{"compound": "orthorhombic ZnAuSc₂", "space_group": "No. 59", "method": "r2SCAN", "imaginary part of the dielectric constant due to interband transitions at 0.5 eV": 50, "imaginary part of the dielectric constant due to interband transitions at 0.75 eV": 68, "imaginary part of the dielectric constant due to interband transitions at 1 eV": 28, "imaginary part of the dielectric constant due to interband transitions at 1.25 eV": 15, "imaginary part of the dielectric constant due to interband transitions at 1.5 eV": 13, "imaginary part of the dielectric constant due to interband transitions at 2 eV": 12}
{"compound": "SrCuGa2", "space_group": "Cmcm", "method": "r2SCAN", "imaginary part of the dielectric constant due to interband transitions at 3 eV": 14, "imaginary part of the dielectric constant due to interband transitions at 5 eV": 5.0}
{"compound": "Sc4Pd2ZnGa", "space_group": "R-3m", "method": "r2SCAN", "imaginary part of the dielectric constant due to interband transitions at 0.5 eV": 37, "imaginary part of the dielectric constant due to interband transitions at 0.75 eV": 12, "imaginary part of the dielectric constant due to interband transitions at 1 eV": 7.3, "imaginary part of the dielectric constant due to interband transitions at 1.25 eV": 7.5, "imaginary part of the dielectric constant due to interband transitions at 1.5 eV": 7.7, "imaginary part of the dielectric constant due to interband transitions at 2 eV": 7.8}
{"compound": "rhombohedral YBaTe₂", "space_group": "No. 166", "method": "r2SCAN+rVV10", "imaginary part of the dielectric constant due to interband transitions at 3 eV": 2.7, "imaginary part of the dielectric constant due to interband transitions at 5 eV": 9.1}